Simulation summary

When amorphous As22Sb34Se44 is calculated with r²SCAN+rVV10 (remark: a learned potential made the glass; this method failed its lab check; its conductivities tend to be low), the AF thermal conductivity at 100 K is 0.145 W/(m K), the AF thermal conductivity at 150 K is 0.154 W/(m K), the AF thermal conductivity at 200 K is 0.157 W/(m K), the AF thermal conductivity at 250 K is 0.159 W/(m K), the AF thermal conductivity at 400 K is 0.161 W/(m K) and the AF thermal conductivity at 500 K is 0.162 W/(m K).